Within r²SCAN+rVV10, RuBi4Cl2 (I4/m, #87) is found to have a unit-cell volume of 830.8 Å³, a number of formula units Z of 4 and a volume per atom of 29.67 Å³.

Within HISS, WCoIr (Imm2, #44) (remark: doubtful: it relaxed to a cell whose proportions differ from the given one's by over 8%) is found to have a unit-cell volume (Z = 2) of 82.98 Å³ and a volume per atom of 13.83 Å³.

Within DFT (PBE), InAl2As3 (P3m1, #156) is found to have a unit-cell volume of 152.4 Å³ and a number of atoms in the cell of 6.

Within HSE06 hybrid DFT, CaCd2Zn2Te5 (R3m, #160) is found to have a unit-cell volume (hexagonal axes, Z = 3) of 1029 Å³.

Within r2SCAN meta-GGA, Ba2YIn2O3 (P4/nmm, #129) is found to have a unit-cell volume of 360.2 Å³, a number of atoms in the cell of 16 and a volume per atom of 22.51 Å³.

Pd3Au (Fm-3m) was studied in DFT (PBE), where its unit-cell volume equals 256.7 Å³ and its number of atoms in the cell equals 16.

NiO2 (nickel dioxide) (I4/m, #87) was studied in PBE+D3(BJ), where its unit-cell volume (24 atoms) equals 256.4 Å³.

Within r2SCAN meta-GGA, PbVO(BO3) (Pnma, #62) is found to have a unit-cell volume of 353.6 Å³, a number of atoms in the cell of 28 and a volume per atom of 12.63 Å³.